Computed values

r2SCAN+rVV10 with HSE06 band edges gives a ZnTe (110) [F-43m]/AlInAs2 (100) [P-4m2] [zincblende (110)] heterostructure (remark: not checked against measurements) a valence-band offset (ZnTe minus AlInAs2) of -0.03 eV and a conduction-band offset (ZnTe minus AlInAs2) of 0.60 eV. PBEsol gives the (10-11) surface of Ti7Cr6 (R-3m) (12.3 Å film) a WF of 3.9 eV.